| Crystal | Symmetry | Method | Result |
|---|---|---|---|
| BaGd2Sc2O7 | P42/mnm | r2SCAN | root-mean-square displacement of Ba along one axis at 0 K 0.037 Å; root-mean-square displacement of Gd along one axis at 0 K 0.031 Å; root-mean-square displacement of Sc along one axis at 0 K 0.039 Å; root-mean-square displacement of O along one axis at 0 K 0.059 Å |
| trigonal Ge3Si2O(PO4)6 | P-31c | r2SCAN | root-mean-square displacement of Ge along one axis at 0 K 0.034 Å; root-mean-square displacement of Si along one axis at 0 K 0.040 Å; root-mean-square displacement of P along one axis at 0 K 0.038 Å; root-mean-square displacement of O along one axis at 0 K 0.058 Å |
| orthorhombic CaAgP | Pnma | r2SCAN | root-mean-square displacement of Ca along one axis at 0 K 0.050 Å; root-mean-square displacement of Ag along one axis at 0 K 0.046 Å; root-mean-square displacement of P along one axis at 0 K 0.051 Å |
| Ca2Cu2Ga | Immm | r2SCAN | root-mean-square displacement of Ca along one axis at 0 K 0.054 Å; root-mean-square displacement of Cu along one axis at 0 K 0.050 Å; root-mean-square displacement of Ga along one axis at 0 K 0.047 Å |
| monoclinic ZnGeN2 | P2_1/c | r2SCAN | root-mean-square displacement of Zn along one axis at 0 K 0.041 Å; root-mean-square displacement of Ge along one axis at 0 K 0.034 Å; root-mean-square displacement of N along one axis at 0 K 0.050 Å |
| tetragonal PrZnSbO | P4/nmm | r2SCAN | root-mean-square displacement of Pr along one axis at 0 K 0.034 Å; root-mean-square displacement of Zn along one axis at 0 K 0.052 Å; root-mean-square displacement of Sb along one axis at 0 K 0.041 Å; root-mean-square displacement of O along one axis at 0 K 0.057 Å |
| trigonal Li2BaMnV2O8 | P-3 | r²SCAN+U | root-mean-square displacement of Li along one axis at 0 K 0.082 Å; root-mean-square displacement of Ba along one axis at 0 K 0.038 Å; root-mean-square displacement of Mn along one axis at 0 K 0.044 Å; root-mean-square displacement of V along one axis at 0 K 0.038 Å; root-mean-square displacement of O along one axis at 0 K 0.061 Å |
| monoclinic LiSr3IrO6 | C2/c | r2SCAN | root-mean-square displacement of Li along one axis at 0 K 0.098 Å; root-mean-square displacement of Sr along one axis at 0 K 0.038 Å; root-mean-square displacement of Ir along one axis at 0 K 0.026 Å; root-mean-square displacement of O along one axis at 0 K 0.059 Å |
| rock salt GaTe | Fm-3m | r2SCAN | root-mean-square displacement of Ga along one axis at 0 K 0.053 Å; root-mean-square displacement of Te along one axis at 0 K 0.041 Å |
| KNaCdO2 | C2/c | r2SCAN | root-mean-square displacement of K along one axis at 0 K 0.068 Å; root-mean-square displacement of Na along one axis at 0 K 0.064 Å; root-mean-square displacement of Cd along one axis at 0 K 0.042 Å; root-mean-square displacement of O along one axis at 0 K 0.067 Å |
| Ac4O2S3F2 | P-3m1 | r2SCAN | root-mean-square displacement of Ac along one axis at 0 K 0.030 Å; root-mean-square displacement of O along one axis at 0 K 0.060 Å; root-mean-square displacement of S along one axis at 0 K 0.053 Å; root-mean-square displacement of F along one axis at 0 K 0.062 Å |
| Ca3Ga2Sn2SiO12 | I41/acd | r2SCAN | root-mean-square displacement of Ca along one axis at 0 K 0.046 Å; root-mean-square displacement of Ga along one axis at 0 K 0.036 Å; root-mean-square displacement of Sn along one axis at 0 K 0.030 Å; root-mean-square displacement of Si along one axis at 0 K 0.039 Å; root-mean-square displacement of O along one axis at 0 K 0.054 Å |
| FeGa2Se4 | P-42m | r2SCAN | root-mean-square displacement of Fe along one axis at 0 K 0.048 Å; root-mean-square displacement of Ga along one axis at 0 K 0.044 Å; root-mean-square displacement of Se along one axis at 0 K 0.044 Å |
| rhombohedral Ir3S8 | R-3 | r2SCAN | root-mean-square displacement of Ir along one axis at 0 K 0.026 Å; root-mean-square displacement of S along one axis at 0 K 0.044 Å |
| cubic LaV2Al20 | Fd-3m | r2SCAN | root-mean-square displacement of La along one axis at 0 K 0.033 Å; root-mean-square displacement of V along one axis at 0 K 0.038 Å; root-mean-square displacement of Al along one axis at 0 K 0.056 Å |
| perovskite NaSbO3 | - | r2SCAN | root-mean-square displacement of Na along one axis at 0 K 0.061 Å; root-mean-square displacement of Sb along one axis at 0 K 0.027 Å; root-mean-square displacement of O along one axis at 0 K 0.056 Å |
| MgGeAs2 | I-42d | r2SCAN | root-mean-square displacement of Mg along one axis at 0 K 0.061 Å; root-mean-square displacement of Ge along one axis at 0 K 0.042 Å; root-mean-square displacement of As along one axis at 0 K 0.044 Å |
| BaAsSe3 | P21/c | r²SCAN+rVV10 | root-mean-square displacement of Ba along one axis at 0 K 0.044 Å; root-mean-square displacement of As along one axis at 0 K 0.042 Å; root-mean-square displacement of Se along one axis at 0 K 0.049 Å |
| thiospinel CoRh2S4 | Fd-3m | r2SCAN | root-mean-square displacement of Co along one axis at 0 K 0.042 Å; root-mean-square displacement of Rh along one axis at 0 K 0.032 Å; root-mean-square displacement of S along one axis at 0 K 0.045 Å |
| orthorhombic VCr2Ga | Ama2 | r2SCAN | root-mean-square displacement of V along one axis at 0 K 0.042 Å; root-mean-square displacement of Cr along one axis at 0 K 0.042 Å; root-mean-square displacement of Ga along one axis at 0 K 0.039 Å |
| orthorhombic Y3Rh3Ga8 | Immm | r2SCAN | root-mean-square displacement of Y along one axis at 0 K 0.040 Å; root-mean-square displacement of Rh along one axis at 0 K 0.036 Å; root-mean-square displacement of Ga along one axis at 0 K 0.042 Å |
| 6H-RbZnF3 | - | r2SCAN | root-mean-square displacement of Rb along one axis at 0 K 0.048 Å; root-mean-square displacement of Zn along one axis at 0 K 0.041 Å; root-mean-square displacement of F along one axis at 0 K 0.067 Å |
| monoclinic Mg2Mn(PO4)2 | P2_1/c | r²SCAN+U | root-mean-square displacement of Mg along one axis at 0 K 0.051 Å; root-mean-square displacement of Mn along one axis at 0 K 0.045 Å; root-mean-square displacement of P along one axis at 0 K 0.040 Å; root-mean-square displacement of O along one axis at 0 K 0.058 Å |
| SrGeO3 | C2/c | r2SCAN | root-mean-square displacement of Sr along one axis at 0 K 0.043 Å; root-mean-square displacement of Ge along one axis at 0 K 0.037 Å; root-mean-square displacement of O along one axis at 0 K 0.062 Å |